Computed values

- hexagonal TiWCAs in P6<sub>3</sub>mc: r2SCAN-L E<sub>f</sub> -0.5 eV atom⁻¹
- Pb3S2Se in C2/c: PET-MAD-S 1.6 (machine-learned potential) E<sub>f</sub> -0.7 eV atom⁻¹
- orthorhombic Sr<sub>5</sub>Pu<sub>3</sub>O<sub>12</sub> in Amm2: r2SCAN+U E<sub>f</sub> -3.3 eV atom⁻¹
- cubic NH<sub>4</sub>At in P-43m: SG4 (remark: doubtful: it includes the strain energy of another functional's geometry) E<sub>f</sub> -0.5 eV atom⁻¹
- NaCaMgInBr6 in R3: MACE-MPA-0 (machine-learned potential) E<sub>f</sub> -1.6 eV atom⁻¹
- BaAuGa3 in I4mm: DFT (r2SCAN) E<sub>f</sub> -0.6 eV atom⁻¹
- tetragonal Ga<sub>7</sub>As<sub>6</sub>Bi in I-4m2: DFT (LDA) (remark: doubtful: it includes the strain energy of another functional's geometry) E<sub>f</sub> -0.2 eV atom⁻¹
- Li2NiO2 in P-3m1: WC E<sub>f</sub> -1.4 eV atom⁻¹
- LaPt4CuGa2 in R-3m: DFT (r2SCAN) E<sub>f</sub> -0.8 eV atom⁻¹
- cubic FePdAl<sub>2</sub> in Fm-3m: DFT (LDA) E<sub>f</sub> -0.6 eV atom⁻¹
- tetragonal Pt<sub>8</sub>Ge in I4/mmm: PET-OMat-S (machine-learned potential) E<sub>f</sub> -0.1 eV atom⁻¹
- rhombohedral MgTi<sub>3</sub>Fe<sub>4</sub> in R-3m: DFT-PBEsol E<sub>f</sub> -0.2 eV atom⁻¹